Simulation summary

Within r²SCAN+rVV10, Ag₃TcI₂Cl₆ (No. 12) is found to have a cell volume of 610.3 Å³ and a number of formula units Z of 2.
Within r²SCAN+rVV10, C12H9N2O5PV (P21/m) is found to have a volume of the unit cell (Z = 2) of 588.0 Å³.
Pb₂Ti₃O₈ (No. 12) was studied in r²SCAN+rVV10, where its volume of the unit cell equals 354.1 Å³ and its number of atoms in the cell equals 26.
Au₂I₆Br (No. 2) was studied in r²SCAN+rVV10, where its unit cell volume equals 333.7 Å³ and its number of formula units Z equals 1.
Within GGA-PBE, ZrHf₂NbN₄ (No. 65) is found to have a unit cell volume (16 atoms) of 185.2 Å³.
Within r²SCAN+rVV10, FrPt₂Te₃ (No. 166) is found to have a volume of the conventional unit cell (hexagonal axes, 36 atoms) of 1196 Å³.
In2GaAlO6 (P-6m2) was studied in GGA-PBEsol, where its unit cell volume equals 112.6 Å³ and its number of formula units Z equals 1.
Within GGA-PBEsol, La4LuSc3O12 (P-1) is found to have a conventional cell volume of 268.0 Å³ and a number of formula units Z of 1.